DFT results

scandium indium gallium nitride (Sc3In2Ga2N7) (space group No. 160) by MACE-MPA-0 (machine-learned potential) => unit-cell volume (hexagonal axes) 477.7 Å³, number of atoms in the cell 42, volume per atom 11.37 Å³
cesium silver zirconium selenide (Cs2Ag2ZrSe4) (space group No. 5) by GGA-PBEsol => unit-cell volume 1103 Å³, number of formula units Z 4, volume per atom 30.64 Å³
Co8SiGe3 (space group No. 6) by SevenNet-l3i5 (machine-learned potential) => unit cell volume 136.6 Å³, number of formula units Z 1, volume per atom 11.38 Å³
USb2 (space group P4/nmm) by MACE-MPA-0 (machine-learned potential) => volume of the unit cell (Z = 2) 161.1 Å³
Ti3WAl2 (space group P4/mmm) by revTPSS => cell volume 94.67 Å³, number of formula units Z 1, volume per atom 15.78 Å³
lanthanum nickel arsenide (LaNiAs) (space group No. 194) by r2SCAN meta-GGA => unit cell volume 123.2 Å³, number of atoms in the cell 6, volume per atom 20.54 Å³
Zr2Pt7 (space group C2/m) by EAM (force field) => unit cell volume 312.6 Å³, number of formula units Z 2
TiNi6Cd (space group P4/mmm) by GGA-PBEsol => volume of the conventional unit cell 94.34 Å³, number of atoms in the cell 8